DFT results

crystal & symmetry & functional & net magnetic moment [μB/formula unit] \\
\hline
rhombohedral ReMnF6 & R-3 & r2SCAN+U & 2.0 \\
rhombohedral CoCuO3 & R32 & r2SCAN+U & 2.0 \\